Computed values

compound & symmetry & method & remark & total magnetic moment [μB per formula unit] \\
\hline
Rh$_3$SnBi & No. 187 & r2SCAN+rVV10 & - & 0.00 \\
MgMnVF$_6$ & No. 102 & r2SCAN+U & - & 2.00 \\
La$_2$NiZn & No. 11 & r2SCAN meta-GGA & - & 0.00 \\
Mn3N & Cmcm & r2SCAN meta-GGA & - & 3.2 \\
LaFe$_2$Al$_{10}$ & No. 63 & r2SCAN meta-GGA & - & 0.00 \\
Ca2MnNi2 & C2/m & HSE06 hybrid DFT & - & 0.00 \\
CoPd & P-6m2 & PBE+D2 & - & 2.23 \\
LaAu$_5$O$_8$ & No. 82 & r2SCAN meta-GGA & - & 0.00 \\
Pt$_3$B & No. 8 & r2SCAN meta-GGA & - & 0.00 \\
stage-2 LiC$_{12}$ & - & r2SCAN+D4 & - & 0.00 \\
CrVO$_3$ & No. 161 & r2SCAN+U & the magnetic order is undecided & 0.00 \\
Pd$_2$Ni & No. 164 & HSE06 hybrid DFT & other calculations of this phase find no net moment & 1.93 \\